First-principles data

- tetragonal Ca2MgPd3Ge4 (space group P-4m2, tetragonal): r2SCAN meta-GGA G-modulus 25.3 GPa, tensile modulus 69.1 GPa, Poisson's ratio 0.37, mass density 6.13 g/cm³, bulk modulus −V(∂P/∂V) 84.4 GPa, A_U 0.50
- Cu2MoO5 (space group Cmce): r2SCAN+U G-modulus 25 GPa, tensile modulus 63 GPa
- orthorhombic SrAl2Se2S2 (space group Cccm, orthorhombic): r2SCAN+rVV10 G-modulus 24.7 GPa, tensile modulus 61.5 GPa, Poisson's ratio 0.24, mass density 3.46 g/cm³, bulk modulus −V(∂P/∂V) 38.3 GPa, A_U 0.54
- monoclinic Ag2Au3Ga2 (space group C2/m, monoclinic): r2SCAN meta-GGA G-modulus 21.8 GPa, tensile modulus 61.1 GPa, Poisson's ratio 0.40, mass density 12.9 g/cm³, bulk modulus −V(∂P/∂V) 91.3 GPa, A_U 1.3
- tetragonal Mg6Ag5Tl (space group P4/mmm, tetragonal): r2SCAN meta-GGA G-modulus 22 GPa, tensile modulus 58 GPa
- TiCu2P2 (space group P-3m1): r2SCAN meta-GGA G-modulus 68.5 GPa, tensile modulus 177 GPa, Poisson's ratio 0.29, mass density 5.52 g/cm³, bulk modulus −V(∂P/∂V) 139 GPa, A_U 0.24
- Ti8InSb2 (space group C2/m): r2SCAN meta-GGA G-modulus 45.7 GPa, tensile modulus 120 GPa, Poisson's ratio 0.31, mass density 6.01 g/cm³, bulk modulus −V(∂P/∂V) 103 GPa, A_U 2.7
- orthorhombic Y4Ni2C5 (space group Pmm2, orthorhombic): r2SCAN meta-GGA G-modulus 91 GPa, tensile modulus 224 GPa
- tetragonal PrMn4Al8 (space group I4/mmm, tetragonal): r2SCAN meta-GGA G-modulus 76.1 GPa, tensile modulus 179 GPa, Poisson's ratio 0.17, mass density 4.61 g/cm³, bulk modulus −V(∂P/∂V) 91.1 GPa, A_U 0.15
- orthorhombic Nb4SiTe4 (space group Pbam, orthorhombic): r2SCAN meta-GGA G-modulus 13 GPa, tensile modulus 31 GPa
- monoclinic Sr2Ru2Si2B (space group C2/m, monoclinic): r2SCAN meta-GGA G-modulus 43.4 GPa, tensile modulus 107 GPa, Poisson's ratio 0.23, mass density 5.16 g/cm³, bulk modulus −V(∂P/∂V) 60.0 GPa, A_U 1.0
- LiGaI3 (space group P21/m): r2SCAN+rVV10 G-modulus 9.4 GPa, tensile modulus 23.5 GPa, Poisson's ratio 0.24, mass density 4.52 g/cm³, bulk modulus −V(∂P/∂V) 15.2 GPa, A_U 0.12
- La2NCl3 (space group Ibam): r2SCAN meta-GGA G-modulus 13.9 GPa, tensile modulus 38.0 GPa, Poisson's ratio 0.36, mass density 4.46 g/cm³, bulk modulus −V(∂P/∂V) 45.7 GPa, A_U 6.1
- GaAlV2O6 (space group R3): r2SCAN+U G-modulus 80.2 GPa, tensile modulus 215 GPa, Poisson's ratio 0.34, mass density 5.06 g/cm³, bulk modulus −V(∂P/∂V) 228 GPa, A_U 0.55
- Ti3Cu3O (space group Fd-3m): r2SCAN meta-GGA G-modulus 83 GPa, tensile modulus 215 GPa
- monoclinic Cu2Ga2Te3Se (space group C2, monoclinic): r2SCAN+rVV10 G-modulus 29 GPa, tensile modulus 75 GPa
- hexagonal Ti5Ge3O (space group P6_3/mcm, hexagonal): r2SCAN meta-GGA G-modulus 106 GPa, tensile modulus 262 GPa, Poisson's ratio 0.23, mass density 6.19 g/cm³, bulk modulus −V(∂P/∂V) 162 GPa, A_U 0.03
- RhZn2Ge (space group P63/mmc): r2SCAN meta-GGA G-modulus 54.5 GPa, tensile modulus 145 GPa, Poisson's ratio 0.33, mass density 8.39 g/cm³, bulk modulus −V(∂P/∂V) 135 GPa, A_U 0.80
- BaCu4TiO(PO4)4 (space group P4212): r2SCAN meta-GGA G-modulus 39.5 GPa, tensile modulus 102 GPa, Poisson's ratio 0.29, mass density 4.21 g/cm³, bulk modulus −V(∂P/∂V) 79.1 GPa, A_U 1.0
- hexagonal Zr2TiO3 (space group P-62m, hexagonal): r2SCAN+U G-modulus 128 GPa, tensile modulus 319 GPa
- tetragonal HfNb2Ga2 (space group P4/mbm, tetragonal): r2SCAN meta-GGA G-modulus 107 GPa, tensile modulus 262 GPa, Poisson's ratio 0.23, mass density 9.61 g/cm³, bulk modulus −V(∂P/∂V) 161 GPa, A_U 0.17
- monoclinic Ba3SrMg4F16 (space group Cm, monoclinic): r2SCAN meta-GGA G-modulus 34 GPa, tensile modulus 87 GPa
- Ag3SbS4 (space group I-42m): r2SCAN meta-GGA G-modulus 12 GPa, tensile modulus 33 GPa
- cubic Sr3GeO5 (space group P-43m, cubic): r2SCAN meta-GGA G-modulus 34.2 GPa, tensile modulus 91.0 GPa, Poisson's ratio 0.33, mass density 4.63 g/cm³, bulk modulus −V(∂P/∂V) 90.1 GPa, A_U 0.94
- C15 MgCu2: r2SCAN+rVV10 G-modulus 42 GPa, tensile modulus 111 GPa [experiment: shear modulus = 36 GPa (Voigt average from measured stiffnesses)]
- rhombohedral CaZrAs2 (space group R-3m, rhombohedral): r2SCAN meta-GGA G-modulus 51.7 GPa, tensile modulus 127 GPa, Poisson's ratio 0.23, mass density 5.05 g/cm³, bulk modulus −V(∂P/∂V) 76.9 GPa, A_U 0.61
- I-Cu2WS4: r2SCAN meta-GGA G-modulus 16 GPa, tensile modulus 39 GPa
- orthorhombic Ca3Pd3Cu (space group Cmcm, orthorhombic): r2SCAN meta-GGA G-modulus 24.6 GPa, tensile modulus 65.5 GPa, Poisson's ratio 0.33, mass density 5.55 g/cm³, bulk modulus −V(∂P/∂V) 64.8 GPa, A_U 0.14
- orthorhombic La2ThSe5 (space group Pnma, orthorhombic): r2SCAN meta-GGA G-modulus 32 GPa, tensile modulus 83 GPa
- half-Heusler YPdSb: r2SCAN+rVV10 G-modulus 49 GPa, tensile modulus 127 GPa
- tetragonal CeTiGe (space group I4/mmm, tetragonal): r2SCAN meta-GGA G-modulus 48.4 GPa, tensile modulus 119 GPa, Poisson's ratio 0.23, mass density 6.30 g/cm³, bulk modulus −V(∂P/∂V) 73.2 GPa, A_U 0.43
- rhombohedral SrPdCuIn (space group R3m, rhombohedral): r2SCAN meta-GGA G-modulus 22.5 GPa, tensile modulus 59.1 GPa, Poisson's ratio 0.31, mass density 6.49 g/cm³, bulk modulus −V(∂P/∂V) 48.6 GPa, A_U 1.3